First-principles data

- SnIn2Pd8 [Immm]: r2SCAN ε2 at 0.5 eV excluding the intraband (Drude) term 41, ε2 at 0.75 eV excluding the intraband (Drude) term 29, ε2 at 1 eV excluding the intraband (Drude) term 25, ε2 at 1.25 eV excluding the intraband (Drude) term 26, ε2 at 1.5 eV excluding the intraband (Drude) term 23, ε2 at 2 eV excluding the intraband (Drude) term 18
- Cu4P [I-42m]: r2SCAN ε2 at 0.5 eV excluding the intraband (Drude) term 11, ε2 at 0.75 eV excluding the intraband (Drude) term 16, ε2 at 1 eV excluding the intraband (Drude) term 23, ε2 at 1.25 eV excluding the intraband (Drude) term 25, ε2 at 1.5 eV excluding the intraband (Drude) term 19, ε2 at 2 eV excluding the intraband (Drude) term 21
- BiPdHo [F-43m]: r2SCAN ε2 at 0.5 eV excluding the intraband (Drude) term 7.1, ε2 at 0.75 eV excluding the intraband (Drude) term 7.5, ε2 at 1 eV excluding the intraband (Drude) term 7.6, ε2 at 1.25 eV excluding the intraband (Drude) term 8.7, ε2 at 1.5 eV excluding the intraband (Drude) term 13, ε2 at 2 eV excluding the intraband (Drude) term 17
- GaMoTa2 [P4/mmm]: r2SCAN ε2 at 3 eV excluding the intraband (Drude) term 24, ε2 at 5 eV excluding the intraband (Drude) term 13
- AuTaZr2 [Pmmm]: r2SCAN ε2 at 0.5 eV excluding the intraband (Drude) term 65, ε2 at 0.75 eV excluding the intraband (Drude) term 53, ε2 at 1 eV excluding the intraband (Drude) term 41, ε2 at 1.25 eV excluding the intraband (Drude) term 32, ε2 at 1.5 eV excluding the intraband (Drude) term 26, ε2 at 2 eV excluding the intraband (Drude) term 24
- Bi2In2Au2Pt [C2/m]: r²SCAN+rVV10 ε2 at 3 eV excluding the intraband (Drude) term 12, ε2 at 5 eV excluding the intraband (Drude) term 5.0
- Y2Sb [I4/mmm]: r²SCAN+rVV10 ε2 at 3 eV excluding the intraband (Drude) term 12, ε2 at 5 eV excluding the intraband (Drude) term 10
- FePd2Ag [R3m]: r2SCAN ε2 at 3 eV excluding the intraband (Drude) term 13, ε2 at 5 eV excluding the intraband (Drude) term 4.9
- Pd8As2P [C2/m]: r2SCAN ε2 at 3 eV excluding the intraband (Drude) term 12, ε2 at 5 eV excluding the intraband (Drude) term 7.7
- ZnZrSb2 [P4/mmm]: r2SCAN ε2 at 3 eV excluding the intraband (Drude) term 14, ε2 at 5 eV excluding the intraband (Drude) term 11
- ScMgAl [P63/mmc]: r2SCAN ε2 at 0.5 eV excluding the intraband (Drude) term 48, ε2 at 0.75 eV excluding the intraband (Drude) term 52, ε2 at 1 eV excluding the intraband (Drude) term 31, ε2 at 1.25 eV excluding the intraband (Drude) term 22, ε2 at 1.5 eV excluding the intraband (Drude) term 21, ε2 at 2 eV excluding the intraband (Drude) term 13
- Bi3La [I4/mmm]: r²SCAN+rVV10 ε2 at 3 eV excluding the intraband (Drude) term 13, ε2 at 5 eV excluding the intraband (Drude) term 5.9
- MnSrN3 [Cmcm]: r2SCAN ε2 at 3 eV excluding the intraband (Drude) term 8.4, ε2 at 5 eV excluding the intraband (Drude) term 2.8
- Al2PdMg [Cmcm]: r2SCAN ε2 at 3 eV excluding the intraband (Drude) term 15, ε2 at 5 eV excluding the intraband (Drude) term 4.4
- Ba2Y3S6 [C2/m]: r²SCAN+rVV10 ε2 at 0.5 eV excluding the intraband (Drude) term 1.3, ε2 at 0.75 eV excluding the intraband (Drude) term 0.34, ε2 at 1 eV excluding the intraband (Drude) term 0.12, ε2 at 1.25 eV excluding the intraband (Drude) term 0.05, ε2 at 1.5 eV excluding the intraband (Drude) term 0.21, ε2 at 2 eV excluding the intraband (Drude) term 0.36
- Ba2Cu6As5 [I4/mmm]: r2SCAN ε2 at 0.5 eV excluding the intraband (Drude) term 46, ε2 at 0.75 eV excluding the intraband (Drude) term 28, ε2 at 1 eV excluding the intraband (Drude) term 16, ε2 at 1.25 eV excluding the intraband (Drude) term 16, ε2 at 1.5 eV excluding the intraband (Drude) term 7.8, ε2 at 2 eV excluding the intraband (Drude) term 5.3